DFT results

Compound; Space group; Functional; Result
Li2PtF6 (lithium hexafluoroplatinate(IV)); P-31m; DFT (r2SCAN); theoretical least direct gap 2.92 eV
Ga2ZrI6; P-31m; hybrid DFT (HSE06); theoretical least direct gap 1.64 eV
KMgInSb2; Cmme; r2SCAN+rVV10; theoretical least direct gap 0.24 eV
SrV4O10; C2/m; r2SCAN+U; theoretical least direct gap 1.68 eV
Li4AuCl5; C2/m; r2SCANh; "theoretical least direct gap 3.59 eV; theoretical band gap with spin-orbit coupling 3.36 eV; density 3.66 g/cm³; energy above competing phases 12 meV/atom"
CdAlPS; Pmn2_1; r2SCANh; theoretical least direct gap 2.95 eV
Li2ZrN2 (lithium zirconium nitride); P-3m1; hybrid DFT (HSE06); theoretical least direct gap 3.53 eV
MnV2O5; Cc; PBE+U; theoretical least direct gap 1.34 eV
CsLiHf2S5; Cm; hybrid DFT (HSE06); "theoretical least direct gap 2.91 eV; theoretical band gap with spin-orbit coupling 2.61 eV"
U(BO3)2; C2/m; r2SCAN+rVV10; theoretical least direct gap 1.53 eV
RaMgAcTaO6; R-3m; hybrid DFT (HSE06); theoretical least direct gap 5.40 eV
SO2 (sulfurous anhydride); Aea2; hybrid DFT (HSE06); theoretical least direct gap 4.84 eV
NbSCl3; Cm; hybrid DFT (HSE06); theoretical least direct gap 2.29 eV
LiLaC4; C2; hybrid DFT (HSE06); theoretical least direct gap 3.44 eV
LiAuF2; R-3m; DFT (r2SCAN); theoretical least direct gap 2.90 eV
LiLuO2; C2/c; hybrid DFT (HSE06); "theoretical least direct gap 5.90 eV; density 7.42 g/cm³"